First-principles data

r2SCAN run on NbPt2 (Immm), at 300 K (remark: metallic, and in good metals electrons carry most of the heat; the lattice part leaves out scattering by electrons, so may be too high) finished: electronic thermal conductivity κ_e at 300 K estimated using the Wiedemann-Franz law = 59 W/m·K, lattice thermal conductivity along the a axis = 13 W/m·K, phonon thermal conductivity along b = 8.1 W/m·K, lattice thermal conductivity along the c axis = 6.8 W/m·K
r2SCAN run on ordered TiGe₀.₂₅Si₁.₇₅ (I2₁2₁2₁), at 300 K (remark: metallic, and in good metals electrons carry most of the heat; the lattice part leaves out scattering by electrons, so may be too high) finished: electronic thermal conductivity κ_e at 300 K estimated using the Wiedemann-Franz law = 52 W/m·K, lattice thermal conductivity κ_L = 12 W/m·K, κ_L (isotopically pure) = 12 W/m·K, lattice thermal conductivity at a grain size of 100 nm = 6.0 W/m·K, lattice contribution to the thermal diffusivity = 4.6 mm²/s, isochoric heat capacity Cv = 2.53 MJ/(m³ K), anharmonic phonon line width in % of frequency (heat-capacity-weighted average) = 0.45
r2SCAN run on Pd₃Ag (Pm3̄m) (remark: metallic, and in good metals electrons carry most of the heat) finished: electronic thermal conductivity κ_e at 300 K estimated using the Wiedemann-Franz law = 130 W/m·K, K/G = 3.24, longitudinal wave velocity = 4.41 km s⁻¹, speed of sound (transverse waves) = 2.06 km s⁻¹, average speed of sound = 2.32 km s⁻¹, θ_D = 277 K, κ_L,min = 0.76 W/m·K
r2SCAN run on Y₃AlO (Pm3̄m) (remark: metallic, and in good metals electrons carry most of the heat) finished: electronic thermal conductivity κ_e at 300 K estimated using the Wiedemann-Franz law = 24 W/m·K, K/G = 1.64, longitudinal wave velocity = 5.75 km s⁻¹, speed of sound (transverse waves) = 3.34 km s⁻¹, average speed of sound = 3.70 km s⁻¹, θ_D = 400 K, κ_L,min = 0.91 W/m·K
r2SCAN+rVV10 run on Sr₂CuZn (R3m) (remark: metallic, and in good metals electrons carry most of the heat) finished: electronic thermal conductivity at 300 K from the Wiedemann–Franz law (r2SCAN) = 47 W/m·K, K/G = 2.33, longitudinal wave velocity = 3.01 km s⁻¹, speed of sound (transverse waves) = 1.57 km s⁻¹, average speed of sound = 1.76 km s⁻¹, θ_D = 165 K, κ_L,min = 0.34 W/m·K
r2SCAN run on β-MoB, at 300 K (remark: metallic, and in good metals electrons carry most of the heat; the lattice part leaves out scattering by electrons, so may be too high) finished: electronic thermal conductivity κ_e at 300 K estimated using the Wiedemann-Franz law = 58 W/m·K, lattice thermal conductivity κ_L = 42 W/m·K, κ_L (isotopically pure) = 90 W/m·K, lattice thermal conductivity at a grain size of 100 nm = 22 W/m·K, lattice contribution to the thermal diffusivity = 14 mm²/s, isochoric heat capacity Cv = 2.96 MJ/(m³ K), anharmonic phonon line width in % of frequency (heat-capacity-weighted average) = 0.32
r2SCAN run on La₃V₂N₆ (I4/mmm) (remark: metallic, and in good metals electrons carry most of the heat) finished: electronic thermal conductivity κ_e at 300 K estimated using the Wiedemann-Franz law = 10 W/m·K, K/G = 1.87, longitudinal wave velocity = 6.53 km s⁻¹, speed of sound (transverse waves) = 3.65 km s⁻¹, average speed of sound = 4.06 km s⁻¹, θ_D = 504 K, κ_L,min = 1.3 W/m·K